First-principles data

According to r2SCAN, Sn2Sc2Ca2O (space group I4/mmm) has an absolute value of the nuclear quadrupole coupling constant of oxygen of 0.110 MHz and a highest O NQR frequency of 0.033 MHz.
At the r2SCAN+U level, Mo2CoSb2O10 (space group C2/c) shows an absolute value of the nuclear quadrupole coupling constant of molybdenum of 4.72 MHz, a highest Mo NQR frequency of 1.30 MHz, a Vzz(Sb) of -39.2 ×10²¹ V/m², an antimony electric field gradient (EFG) asymmetry parameter of 0.17, an absolute value of the nuclear quadrupole coupling constant of antimony of 515 MHz and a highest Sb NQR frequency of 154 MHz.
According to r2SCAN, Cr2TaB6 (space group P6/mmm) has an absolute value of the nuclear quadrupole coupling constant of chromium of 5.74 MHz, a highest Cr NQR frequency of 2.87 MHz, a Vzz(B) of -0.53 ×10²¹ V/m², a boron electric field gradient (EFG) asymmetry parameter of 0.59, an absolute value of the nuclear quadrupole coupling constant of boron of 0.519 MHz and a highest B NQR frequency of 0.274 MHz.
According to r2SCAN+rVV10, C12H12ClNO3 (space group P-1) has an absolute value of the nuclear quadrupole coupling constant of chlorine of 69.3 MHz and a highest Cl NQR frequency of 34.7 MHz.
At the r2SCAN level, Rb2Li3GaO4 (space group Ibam) shows an absolute value of the nuclear quadrupole coupling constant of gallium of 24.8 MHz, a highest Ga NQR frequency of 12.4 MHz, a Vzz(O) of 5.94 ×10²¹ V/m², an oxygen electric field gradient (EFG) asymmetry parameter of 0.13, an absolute value of the nuclear quadrupole coupling constant of oxygen of 3.68 MHz and a highest O NQR frequency of 1.10 MHz.
According to r2SCAN, ZnLa2BaO5 (space group I4/mcm) has an absolute value of the nuclear quadrupole coupling constant of lanthanum of 36.8 MHz, a highest La NQR frequency of 7.84 MHz, a Vzz(Zn) of -5.38 ×10²¹ V/m², a zinc electric field gradient (EFG) asymmetry parameter of 0.00, an absolute value of the nuclear quadrupole coupling constant of zinc of 15.9 MHz and a highest Zn NQR frequency of 4.76 MHz.
At the r2SCAN+rVV10 level, MgAgYTe3 (space group P21/m) shows an absolute value of the nuclear quadrupole coupling constant of magnesium of 2.11 MHz and a highest Mg NQR frequency of 0.624 MHz.
According to r2SCAN, Ag4Mg2LaCa (space group R-3m) has an absolute value of the nuclear quadrupole coupling constant of lanthanum of 17.9 MHz, a highest La NQR frequency of 3.84 MHz, a Vzz(Mg) of -0.06 ×10²¹ V/m², a magnesium electric field gradient (EFG) asymmetry parameter of 0.00, an absolute value of the nuclear quadrupole coupling constant of magnesium of 0.303 MHz and a highest Mg NQR frequency of 0.091 MHz.